Computed values

At the r²SCAN+U level, the neutral point defect v_Ti in tetragonal O₇Sr₃TiV in I4mm, #107 (at the Ti-rich extreme) shows a defect formation enthalpy ΔHf of 8.6 eV. At the r²SCAN+rVV10 level, the neutral point defect Sn_Au in tetragonal AuNiSn₄ in P4/mmm, #123 (pure-element reservoirs, 24-atom supercell) shows a defect formation enthalpy ΔHf of 1.4 eV. According to r²SCAN+D3(BJ), the neutral point defect V_Lu (site 1 of 2) in orthorhombic lutetium sesquitelluride (Lu₂Te₃) in Fddd, #70 (in the tellurium-rich limit, using a cell of 40 atoms) (remark: doubtful: it includes the strain energy of another functional's geometry) has a defect formation enthalpy ΔHf of 2.5 eV. At the revTPSS level, the neutral point defect Gaᵢ in tetragonal silver gallium ditelluride (AgGaTe₂) in P-4m2, #115 (pure-element reservoirs, 32-atom supercell) (remark: doubtful: it includes the strain energy of another functional's geometry) shows a defect formation enthalpy ΔHf of 0.9 eV. At the r²SCAN level, the neutral point defect V_O in defect spinel O₈Ti₃Zn₂ (at the O-rich extreme) shows a defect formation enthalpy ΔHf of 5.3 eV. According to HSE06, the neutral point defect Sn_Ag (next to 2 Ag, 8 Pd and 2 Sn) in monoclinic Ag₅Pd₆Sn in P2/m, #10 (pure-element reservoirs, 24-atom supercell) (remark: doubtful: it includes the strain energy of another functional's geometry) has a defect formation enthalpy ΔHf of -1.4 eV. At the r²SCAN level, the neutral point defect V_O in monoclinic yttrium oxyorthogermanate (Y₂GeO₅) in C2/c, #15 (Wyckoff position 8f (0.08, 0.5, 0.13), in the O-rich limit) shows a defect formation enthalpy ΔHf of 4.1 eV. According to r²SCAN, the neutral point defect V_Nb in a sheet of Nb₂PtS₆ (pure-element reservoirs, 27-atom supercell) has a defect formation enthalpy ΔHf of 6.8 eV. According to r²SCAN, the neutral point defect V_K in orthorhombic KLiWO₄·H₂O in Pbca, #61 (at the K-rich extreme) has a defect formation enthalpy ΔHf of 6.2 eV. According to HSE06, a neutral Si vacancy in Y4SiSe3 in I4/mmm (32-atom cell, from the pure elements) (remark: doubtful: it includes the strain energy of another functional's geometry) has a defect formation enthalpy ΔHf of 2.8 eV. At the HSE06 level, the neutral point defect Y_Al in trigonal Ag₂AlY₃ in P-3m1, #164 (pure-element reservoirs, 36-atom supercell) (remark: doubtful: it includes the strain energy of another functional's geometry) shows a defect formation enthalpy ΔHf of 2.6 eV. According to HSE06, the neutral point defect Mg_Pt (site 2 of 4) in tetragonal Al₂MgPt₉ in P4/mmm, #123 (pure-element reservoirs, 48-atom supercell) (remark: doubtful: it includes the strain energy of another functional's geometry) has a defect formation enthalpy ΔHf of -1.1 eV. At the r²SCAN level, the neutral point defect V_O in pyrochlore bismuth tin oxide (lattice site 8a (0.12 0.12 0.12), μ_O at the O-rich limit) (remark: Another defect let the crystal relax to a form that is 16 meV per atom lower, so the crystal is unstable at 0 K, and these numbers are for the undistorted form) shows a defect formation enthalpy ΔHf of 3.3 eV. According to r²SCAN, the neutral point defect V_O in orthorhombic lead aluminate (PbAl₂O₄) in Ama2, #40 (at the O-rich extreme) has a defect formation enthalpy ΔHf of 6.1 eV. At the r²SCAN level, a neutral Cu-on-Ru antisite in RuCu3S4 in I-42m (32-atom cell, from the pure elements) shows a defect formation enthalpy ΔHf of 0.5 eV. At the r²SCAN+D3(BJ)-ATM+SOC level, a neutral Bi vacancy in Na2BiSbTe4 in P2/m (32-atom cell, from the pure elements) (remark: doubtful: it includes the strain energy of another functional's geometry) shows a defect formation enthalpy ΔHf of 2.8 eV.